Simulation summary

When tetragonal NaAg$_2$PS$_4$ [#112] is calculated with PBE+D4, the unit cell volume is 355.6 Å³ and the number of atoms in the cell is 16.
When BaPbZrSnO6 [F-43m] is calculated with PBE, the volume of the conventional unit cell is 580.0 Å³, the number of atoms in the cell is 40 and the volume per atom is 14.50 Å³.
We ran r2SCAN on trigonal K$_2$SnF$_6$ [#159] and found that its cell volume V (18 atoms) is 292.5 Å³.
We ran r2SCAN on orthorhombic AcSnGe [#65] and found that its cell volume V (12 atoms) is 360.0 Å³ and its volume per atom is 30.00 Å³.